Calculated properties

G0W0 from r²SCAN predicts that B2AsP (P-4m2) (start: r²SCAN) has a lowest direct r2SCAN+G0W0 bandgap of 2.18 eV and a r2SCAN-based G0W0 direct–fundamental gap difference of 0.18 eV.
G0W0 from r²SCAN predicts that Na2BeB2O5 (C2/c) (start: r²SCAN) has a lowest direct r2SCAN+G0W0 bandgap of 8.59 eV and a r2SCAN-based G0W0 direct–fundamental gap difference of 0.04 eV.